Within r2SCAN meta-GGA, Rb2MgPu3O12 [R-3m] is found to have a volume of 16.9 Å³ per atom.
Within r²SCAN+rVV10, the (010) surface of C6H3B3F9K3 [P-1, #2] (F termination above KHF, from the bulk band edges) is found to have a surface electron affinity of 1.50 eV.
YbMgCd2 [Fm-3m, #225] was studied in r2SCAN meta-GGA, where its colour CIELAB (L*) equals 81, its colour CIELAB (a*) equals -1, its colour CIELAB (b*) equals -1 and its colour CIELAB (C*) equals 1.
Within r²SCAN+rVV10, Cd8Te7S [P-42m] is found to have a shear modulus of 14 GPa and a Young's modulus of 37 GPa.
VCr2Rh9 [P4/mmm, #123] was studied in r2SCAN meta-GGA, where its field gradient Vzz (V) equals 0.04 ×10²¹ V/m², its field gradient Vzz (Cr) equals 0.17 ×10²¹ V/m², its field gradient's asymmetry (Cr) equals 0.00, its quadrupole coupling size (Cr) equals 0.623 MHz and its highest NQR line (Cr) equals 0.312 MHz.
Within r2SCAN meta-GGA, YIn(AsO4)2 [I-4m2, #119] is found to have a rms displacement along one axis at 0 K (Y) of 0.034 Å, a rms displacement along one axis at 0 K (In) of 0.034 Å, a rms displacement along one axis at 0 K (As) of 0.034 Å and a rms displacement along one axis at 0 K (O) of 0.060 Å.
Within SCAN+rVV10, VPt3Se6Te2 [P3m1, #156] (+2% strain along the [11-20] axis, no transverse cell relaxation) (remark: doubtful: the cells may differ in a second way, such as a distortion that only some of them made, so their differences needn't come from the stated change) is found to have a density of states within about 0.4 eV of the Fermi level of 0.323 states/eV per atom.
Within r2SCAN meta-GGA, YMg7 [P-6m2, #187] is found to have a nearest neighbours (Mg–Mg) of 3.18 Å and a nearest neighbours (Y–Mg) of 3.23 Å.